DFT results

compound	space group	system	theory	remark	result	experiment
Cr(SH)S	Pnma	-	DFT (r2SCAN)	-	H quadrupolar coupling magnitude 0.118 MHz; highest nuclear quadrupole resonance frequency of hydrogen 0.089 MHz	-
TaRbOIBr₃	P1, #1	-	DFT (PBEsol)	doubtful: it includes the strain energy of another functional's geometry	ΔEf -1.7 eV/atom	-
Cs3U2NpS9	P-3m1	-	r2SCAN+rVV10	-	magnetization 0.027 T	-
ZrTe₂S₆	C2/m, #12	-	rVV10	-	ΔEf -0.6 eV/atom	-
tetragonal palladium sulfide	-	-	hybrid DFT (HSE06)	-	calculated direct band gap 1.06 eV; calculated band gap with SOC 0.86 eV	band gap 1.6 eV
intermetallic VFeNiPt	I-4m2, #119	-	DFT (r2SCAN)	-	vanadium 3d occupation number per atom 3.9; occupied V 3d band center relative to the Fermi level -2.21 eV; iron 3d occupation number per atom 6.6; occupied Fe 3d band center relative to the Fermi level -3.12 eV; nickel 3d occupation number per atom 8.8; occupied Ni 3d band center relative to the Fermi level -2.06 eV	-
Fe3AlSiGe	P4/nmm	-	DFT (PBEsol)	-	calculated band gap 0.0 eV	-
C5N4	R3c	+3% biaxial strain in the (11-20) plane	r2SCAN+rVV10	-	median optical transition energy E_med 8.561 eV; strain energy per atom 1.268 meV per atom; average in-plane stress (tensile positive) 0.807 GPa	-